| formula | theory | remark | result |
|---|---|---|---|
| C-Si glass (33 at.% Si, balance C, ρ = 2.594 g/cm³) | r2SCAN+rVV10 | a learned potential made the glass | modulus of elasticity 242.502 GPa; mean bond length 1.786 Å; formation energy relative to the pure elements 0.450 eV atom⁻¹; pressure (p) -1.573 GPa |
| silicon-hydrogen glass (73 at.% Si and 27 at.% H, ρ = 1.936 g/cm³) | r2SCAN+rVV10 | a learned potential made the glass | modulus of elasticity 69.0 GPa; average coordination number 3.98; mean bond length 2.351 Å; formation energy relative to the pure elements 0.207 eV atom⁻¹; pressure (p) 0.28 GPa |